Calculated properties

Cs2AgScCl6 (Fm-3m) was studied in r2SCAN, where its unit-cell volume equals 1147 Å³ and its number of formula units Z equals 4.
Hf4ReOsRh2 (P4/mmm, tetragonal) was studied in r2SCAN, where its unit-cell volume equals 136.9 Å³ and its number of atoms in the cell equals 8.
Within r2SCAN+D3(BJ), InSeCl7 (P1, triclinic) is found to have a unit-cell volume (Z = 2) of 506.2 Å³.
CuSc2AsS2 (I-4m2, tetragonal) was studied in PBEsol, where its unit-cell volume (12 atoms) equals 270.5 Å³ and its volume per atom equals 22.55 Å³.
Within r2SCAN, Sc2ZrO5 (Pnma) is found to have a unit-cell volume (32 atoms) of 334.7 Å³.
Within PBEsol, AgGaSe2O8 (C2/m, monoclinic) is found to have a unit-cell volume of 322.8 Å³ and a number of atoms in the cell of 24.
Within r2SCAN, Cr8Ir (I4/mmm, tetragonal) is found to have a unit-cell volume (Z = 2) of 209.7 Å³.
Be2Al2Si2P3N3 (P1, triclinic) was studied in optPBE-vdW, where its unit-cell volume (12 atoms) equals 155.8 Å³ and its volume per atom equals 12.98 Å³.
C54 TiSi2 (Fddd) was studied in rev-vdW-DF2, where its unit-cell volume equals 338.4 Å³ and its number of formula units Z equals 8.
Within RPBE, GdMnO3 (Pnma) is found to have a unit-cell volume (20 atoms) of 245.6 Å³ and a volume per atom of 12.28 Å³.
Within HSE06, Rb4ZnP2 (R-3m) is found to have a unit-cell volume (hexagonal axes, 21 atoms) of 817.3 Å³.
Within PBE+U, Li6VCr2F18 (P-3m1, trigonal) is found to have a unit-cell volume (Z = 1) of 295.1 Å³.
Within r2SCAN, LaTi2PdRh (Fmm2) is found to have a unit-cell volume of 407.1 Å³ and a number of formula units Z of 4.
PaOF3 (P2/m, monoclinic) was studied in r2SCAN+rVV10, where its unit-cell volume equals 429.8 Å³ and its number of atoms in the cell equals 20.
BaO6 (P4_12_12, tetragonal) was studied in r2SCAN, where its unit-cell volume equals 672.3 Å³ and its number of atoms in the cell equals 28.
Within r2SCAN, Al2LaSi2 (P4/mmm, tetragonal) is found to have a unit-cell volume (Z = 1) of 96.43 Å³ and a volume per atom of 19.29 Å³.
Within PBEsol, AgCuHgSnS4 (I-4, tetragonal) is found to have a unit-cell volume of 356.7 Å³ and a number of atoms in the cell of 16.
SiO2 (Ima2, orthorhombic) was studied in WC, where its unit-cell volume equals 414.6 Å³ and its number of atoms in the cell equals 24.
Within PBEsol, In2AlAs2Sb (Imm2) is found to have a unit-cell volume (12 atoms) of 338.9 Å³.
rutile-type PdF2 (P4_2/mnm, tetragonal) was studied in r2SCAN+rVV10, where its unit-cell volume (Z = 2) equals 83.22 Å³.
ZnTe (F-43m) was studied in rSCAN, where its unit-cell volume (8 atoms) equals 228.8 Å³.
Within r2SCAN, BaMn6Fe2Ga2As2 (I4/mmm, tetragonal) is found to have a unit-cell volume of 438.6 Å³, a number of atoms in the cell of 26 and a volume per atom of 16.87 Å³.
WN (P6_3/mmc, hexagonal) was studied in PBEsol, where its unit-cell volume equals 39.87 Å³ and its number of atoms in the cell equals 4.
Within PW91, Sr2ZrSnO6 (P4/mmm, tetragonal) is found to have a unit-cell volume (10 atoms) of 143.1 Å³ and a volume per atom of 14.31 Å³.